Fm-3m Ir(111) on R-3m Sb2Te3(0001) by r²SCAN+rVV10 → shortest distance across 2.56 Å, interface dipole 1.03 eV
P42/mnm IrO2(100)/P63/mmc Sc2O2S(0001) interface by r²SCAN+rVV10 → shortest distance across 1.96 Å, interface dipole 1.23 eV
Pm-3m LaMg(110)/F-43m ScAuSn(110) interface by r²SCAN+rVV10 → shortest distance across 2.71 Å, interface dipole -0.86 eV
P4/mmm CoPt(001) on Fm-3m PbS(100) by r²SCAN+rVV10 → shortest distance across 2.21 Å
P63/mmc AuSn(0001) on R-3m KLaO2(0001) by r²SCAN+rVV10 → shortest distance across 2.15 Å, interface dipole 3.37 eV
Fm-3m Au(110) on Fm-3m PbF2(110) by r²SCAN+rVV10 → shortest distance across 2.54 Å, interface dipole 1.14 eV
P63/mmc Co(0001) on P63/mmc BN(0001) by r²SCAN+rVV10 → shortest distance across 2.15 Å, interface dipole 1.53 eV
Fm-3m Cu(100)/I-43m Li3NbO4(100) interface by r²SCAN+rVV10 → shortest distance across 2.17 Å, interface dipole 1.35 eV